Calculated properties

We ran DFT-PBEsol on Ti4FeC2N3 (space group R3m) and found that its unit-cell volume (hexagonal axes) is 274.8 Å³, its number of atoms in the cell is 30 and its volume per atom is 9.160 Å³.

We ran MACE-MPA-0 (machine-learned potential) on CdMgGa₄O₈ (space group F4̄3m) and found that its unit-cell volume is 635.4 Å³ and its number of formula units Z is 4.

We ran DFT-r2SCAN on Cs₂Rb₅Au₃O₂ (space group I4/mmm) and found that its unit-cell volume is 877.9 Å³ and its number of formula units Z is 2.

When CaCO3 (space group R3m) is calculated with DFT-PBE, the unit-cell volume (hexagonal axes, Z = 3) is 179.1 Å³.

When Sc10C5Sb4HF (space group P-3m1) is calculated with DFT-r2SCAN, the unit-cell volume (42 atoms) is 688.8 Å³.

We ran PET-OMAD-S (machine-learned potential) on HfTa3N4 (space group R-3m) and found that its unit-cell volume (hexagonal axes, 24 atoms) is 255.5 Å³.

When WSb₂Se₅ (space group P1) is calculated with r2SCAN+rVV10, the unit-cell volume (80 atoms) is 2087 Å³ and the volume per atom is 26.09 Å³.

When AgBiS₂ (silver bismuth sulfide) (space group P3₁21) is calculated with r2SCAN+rVV10, the unit-cell volume (Z = 3) is 271.7 Å³.

When Al4NP3 (space group R3m) is calculated with r2SCAN+D3(BJ)-ATM, the unit-cell volume (hexagonal axes) is 424.3 Å³, the number of formula units Z is 3 and the volume per atom is 17.68 Å³.

When CdSnBr₄ (space group C2/m) is calculated with r2SCAN+rVV10, the unit-cell volume is 376.7 Å³ and the number of formula units Z is 2.

When SrAgO₂ (space group P4/mmm) is calculated with DFT-r2SCAN, the unit-cell volume is 59.24 Å³ and the number of formula units Z is 1.

When Hf2Ti3N5 (space group R-3m) is calculated with MACE-MPA-0 (machine-learned potential), the unit-cell volume (hexagonal axes) is 313.5 Å³ and the number of formula units Z is 3.

When In₂AlSbAs₂ (space group Cm) is calculated with PET-OMAD-S (machine-learned potential), the unit-cell volume (Z = 2) is 338.7 Å³ and the volume per atom is 28.22 Å³.

We ran DFT-PBEsol on α-diniobium carbide (space group Pnma) and found that its unit-cell volume is 165.0 Å³ and its number of formula units Z is 4.

We ran r2SCAN+rVV10 on Ti₂Co₃NiSiGe₃ (space group P1) and found that its unit-cell volume is 133.2 Å³, its number of atoms in the cell is 10 and its volume per atom is 13.32 Å³.

We ran DFT-PBEsol on Mg2Au2Ga (space group Immm) and found that its unit-cell volume (10 atoms) is 187.3 Å³ and its volume per atom is 18.73 Å³.

We ran PET-OMat-S+D3(BJ) (machine-learned potential) on InYAlN3 (space group P21) and found that its unit-cell volume is 170.7 Å³, its number of formula units Z is 2 and its volume per atom is 14.23 Å³.

We ran DFT-r2SCAN on MgCo₈CdB₈ (space group Pmmn) and found that its unit-cell volume is 324.7 Å³ and its number of formula units Z is 2.

We ran DFT-PBEsol on MnGa₂ (space group P4/mmm) and found that its unit-cell volume (3 atoms) is 45.96 Å³.

When Li₂BaCaBi₂ (space group C2/m) is calculated with DFT-r2SCAN, the unit-cell volume is 353.5 Å³ and the number of atoms in the cell is 12.

We ran PET-MAD-S 1.6 (machine-learned potential) on Ge2BiSbTe5 (space group Cm) and found that its unit-cell volume (18 atoms) is 590.4 Å³.

We ran r2SCAN+rVV10 on BaAl₂Se₄ (space group Cccm) and found that its unit-cell volume is 800.2 Å³ and its number of atoms in the cell is 28.

When Hg₆SSe₅ (space group Cm) is calculated with PET-OMAD-S (machine-learned potential), the unit-cell volume (Z = 2) is 677.0 Å³.

When Ba₂RhPdGa (space group P4/nmm) is calculated with DFT-r2SCAN, the unit-cell volume (10 atoms) is 300.0 Å³.

We ran DFT-PBE on Bi₂OS₂ (space group P4/nmm) and found that its unit-cell volume (10 atoms) is 225.6 Å³.

We ran HISS on Ga₃Al₂P₂Sb₃ (space group R3m) and found that its unit-cell volume (hexagonal axes) is 748.0 Å³ and its number of atoms in the cell is 30.

We ran r2SCAN+rVV10 on Pd5Te4 (space group P4/mmm) and found that its unit-cell volume is 216.5 Å³, its number of atoms in the cell is 9 and its volume per atom is 24.05 Å³.

When LaCo₄Al (space group Cmmm) is calculated with DFT-r2SCAN, the unit-cell volume is 186.1 Å³ and the number of atoms in the cell is 12.

We ran DFT-r2SCAN on Zr₆RhAl₂ (space group P6̄2m) and found that its unit-cell volume (9 atoms) is 186.4 Å³ and its volume per atom is 20.71 Å³.

When Mn₆PdPt₃Ni₄ (space group P1) is calculated with PET-OMat-S (machine-learned potential) (remark: not the ground state), the unit-cell volume (14 atoms) is 191.1 Å³ and the volume per atom is 13.65 Å³.

We ran r2SCAN+D4 on ScSF (space group C2/m) and found that its unit-cell volume (24 atoms) is 422.9 Å³.

When RbYO₂ (space group P6₃/mmc) is calculated with DFT-r2SCAN, the unit-cell volume is 136.4 Å³ and the number of atoms in the cell is 8.